Task: estimate the r2SCAN meta-GGA result for interstitial S diffusion in cuprite cuprous oxide (q = 0, unpaired electrons: 2).
Answer: migration barrier (in all three dimensions) 0.95 eV

Q: What does r2SCAN meta-GGA give for the 155Gd nuclear gamma resonance (NGR) spectrum of Ga₅Gd₃Ni (space group #189)?
A: The isomer shift against a source in SmPd3 (Gd) is 0.40 mm/s, the quadrupole coupling (Gd) is -4.45 mm/s and the field gradient Vzz (Gd) is -10.1 ×10²¹ V/m².

Q: What does r2SCAN meta-GGA give for orthorhombic O₅Sm₂Ti (T/K = 300)?
A: The lattice thermal conductivity (a) is 5.3 W/(m K), the lattice thermal conductivity (b) is 9.8 W/(m K) and the lattice thermal conductivity (c) is 5.3 W/(m K).

Q: What does r2SCAN meta-GGA give for Ti6CN2 (space group P42/mnm)?
A: The elastic constant (C11) is 335 GPa, the elastic constant (C12) is 172 GPa, the elastic constant (C13) is 108 GPa, the elastic constant (C33) is 441 GPa, the elastic constant (C44) is 137 GPa and the elastic constant (C66) is 157 GPa.

Task: estimate the r2SCAN meta-GGA result for In₄Mg₄Zn (space group #139).
Answer: electrons per atom (filled shells, Zn 3d) 10, band centre from the Fermi level (filled shells, Zn 3d) -7.51 eV, electrons per atom (filled shells, In 5s) 1.5, band centre from the Fermi level (filled shells, In 5s) -5.21 eV, electrons per atom (filled shells, In 5p) 2.6 and band centre from the Fermi level (filled shells, In 5p) -3.16 eV

Q: What does r2SCAN meta-GGA give for O₄SbSn (space group #65) (remark: without LO-TO splitting)?
A: The highest zone-center phonon is 710 cm-1.

Q: What does r2SCAN meta-GGA give for BaRh₂Sn₂ (space group #139) (remark: metallic, and in good metals electrons carry most of the heat)?
A: The electronic thermal conductivity by Wiedemann Franz at 300 K is 31 W/(m K), the bulk over shear modulus is 1.95, the longitudinal sound speed is 3.75 km/s, the transverse sound speed is 2.07 km/s, the mean sound speed is 2.31 km/s, the Debye temperature is 237 K and the minimum lattice thermal conductivity is 0.52 W/(m K).

Task: estimate the HSE06 hybrid DFT result for Cd₂HgSeTe₂(100) (space group #36) (terminated by HgSe over Cd, from the bulk band edges).
Answer: surface electron affinity 4.7 eV

Q: What does GGA-PBEsol give for ordered Cs₀.₅Rb₀.₅CuF₃ (space group #97) (under 4 GPa)?
A: The volume is 14 Å³/atom.

Q: What does r2SCAN-L give for CaY₃ (space group #187)?
A: The volume is 35 Å³/atom.

Task: estimate the HSE06 hybrid DFT result for AcCoO₅Pa (space group #15).
Answer: calculated least direct gap 4.11 eV and calculated band gap with spin-orbit coupling 4.02 eV

Task: estimate the r2SCAN meta-GGA result for GaO (gallium monoxide) (space group #139).
Answer: calculated band gap 2.1 eV